Calculated properties

r2SCAN+U run on tetragonal K3Mn2F7 [I4/mmm] finished: total magnetic moment = 0.00 μB/formula unit
SOGGA run on CsGdO2 [P63/mmc] (remark: other calculations of this phase find no net moment) finished: total magnetic moment = 7.0 μB/formula unit
r2SCANh run on orthorhombic TlCdCl3 [Pnma] finished: total magnetic moment = 0.00 μB/formula unit
r2SCAN run on NaCl-type ErS (remark: not the ground state) finished: total magnetic moment = 2.44 μB/formula unit
PBE+U run on orthorhombic NaMnZn2F7 [Imma] finished: total magnetic moment = 0.00 μB/formula unit
HSE06 run on rhombohedral VTi5Al2 [R-3m] (remark: another spin order may be lower) finished: total magnetic moment = 4.28 μB/formula unit
r2SCAN+rVV10 run on trigonal NaBiZn2Te4 [P-3m1] finished: total magnetic moment = 0.00 μB/formula unit
PBEsol run on orthorhombic KFeCl3 [Pnma] (remark: other calculations of this phase find no net moment) finished: total magnetic moment = 4.0 μB/formula unit
r2SCAN run on tetragonal TaSi [P4/nmm] finished: total magnetic moment = 0.00 μB/formula unit
r2SCAN+U run on orthorhombic Li2Ni2(SO4)3 [Pbcn] finished: total magnetic moment = 0.00 μB/formula unit
r2SCAN+rVV10 run on orthorhombic KMnO2 [Cmcm] finished: total magnetic moment = 0.00 μB/formula unit
r2SCAN run on Heusler DyPd2Sn (remark: 4f moments left out) finished: total magnetic moment = 0.00 μB/formula unit
PBE run on hexagonal BaPd [P6_3/mmc] finished: total magnetic moment = 0.00 μB/formula unit
r2SCAN+rVV10 run on tetragonal Zn3BeS4 [I-42m] finished: total magnetic moment = 0.00 μB/formula unit
r2SCAN run on Mg2Sc4Zr3N9 [Immm] finished: total magnetic moment = 0.00 μB/formula unit
r2SCAN+D3(BJ) run on trigonal CuCl2 [P-3m1] (remark: another spin order may be lower) finished: total magnetic moment = 1.00 μB/formula unit